Simulation summary

Cu2ZrSeS2 [No. 12] by r²SCAN → elastic modulus c44 13.8 GPa, elastic modulus c55 35.0 GPa, elastic modulus c66 21.0 GPa, elastic modulus c15 15.3 GPa, elastic modulus c25 13.1 GPa, elastic modulus c35 15.0 GPa
CuIn2GeO6 [No. 12] by r²SCAN → crystal density 5.92 g/cc, energy relative to the most stable decomposition products 195 meV per atom, cohesive energy 4.40 eV/atom
KI [No. 225] by r2SCAN+rVV10 → shear modulus G 7.2 GPa, modulus of elasticity 18.4 GPa, negative ratio of transverse to axial strain 0.28, crystal density 3.21 g/cc, B 14.0 GPa, A^U 3.1; vs expt.: shear modulus = 5.96 GPa (NaCl structure, polycrystal, 298 K, Voigt-Reuss-Hill average of single-crystal constants, from single-crystal elastic constants), Young's modulus = 14 GPa, Poisson's ratio = 0.289 (rock salt, single crystal, 295 K, Hill average of single-crystal constants, ultrasonic pulse), density = 3.13 g/cm³ (B1), bulk modulus = 11.7 GPa (rocksalt, 293 K)
La2AgAu [No. 11] by r²SCAN → Au 5d orbital occupancy per atom 9.5, barycentre of the filled part of the Au 5d band referenced to the Fermi energy -5.07 eV
CrB-type SrSi by r²SCAN → EFG Vzz (Sr) -1.54 ×10²¹ V/m², Sr-site field-gradient asymmetry parameter 0.71, modulus of the strontium nuclear quadrupole coupling e²Qq/h 11.4 MHz, highest-frequency Sr NQR line 1.81 MHz, EFG Vzz (Si) -3.53 ×10²¹ V/m², Si-site field-gradient asymmetry parameter 0.90
AtF3 [No. 63] by PET-MAD-S 1.6+D3(BJ) (machine-learned potential) (remark: doubtful: it relaxed to a cell whose proportions differ from the given one's by over 8%) → mean atomic volume 16.6 Å³/atom
Mn2Ir [No. 62] by r²SCAN → elastic modulus c44 135 GPa, elastic modulus c55 61.7 GPa, elastic modulus c66 129 GPa
TiIr2Al3 [No. 26] by r²SCAN → Ir–Al nearest-neighbor distance 2.47 Å, Ti–Ir nearest-neighbor distance 2.65 Å
Ca(SCN)2 [No. 15], H in an interstitial position (H_{i}) by r2SCAN with HSE06 band edges → number of unpaired electrons in the +1 charge state 0.00, number of unpaired electrons in the 0 charge state 1, number of unpaired electrons in the -1 charge state 0.00
Hf10CuSb5 [No. 97], antimony-121 Mössbauer spectra by r²SCAN → site-averaged isomer shift δIS (rel. to InSb) 2.53 mm/s
CaGa2O4 [No. 40] by HSE06 → calculated electronic band gap 4.36 eV
rock-salt CrN [Fm-3m], Au substituting for Cr, 1 in 16 by MACE-MPA-0 (machine-learned potential) (remark: not the ground state) → ΔE_sub 4.55 eV
Hf2NbC3 [P-3m1], (0001) surface, ending in half a plane of Nb over C by r²SCAN → average surface stress (fxx + fyy)/2 (positive in tension) -2.0 N/m
YSc2InN4 [No. 47] by GGA-PBEsol → G_Hill 117.8 GPa, VRH-averaged elastic modulus E 293.2 GPa, Hill-averaged Poisson ratio 0.244, polycrystalline P-wave velocity 7.697 km s⁻¹, polycrystalline transverse sound velocity 4.478 km s⁻¹
C18H10F4N2O5Zn [No. 2] by r2SCAN+rVV10 → C 2p orbital occupancy per atom 2.6, occupied C 2p band center relative to the valence band maximum -5.27 eV, O 2p orbital occupancy per atom 4.8, occupied O 2p band center relative to the valence band maximum -3.23 eV, F 2p orbital occupancy per atom 5.3, occupied F 2p band center relative to the valence band maximum -6.05 eV
NbAu2 (001) [No. 63], t_film = 9.6 Å by SOGGA (remark: doubtful: the cells may differ in a second way, such as a distortion that only some of them made, so their differences needn't come from the stated change) → average DOS within approximately ±0.2 eV of the Fermi level 0.521 states/eV per atom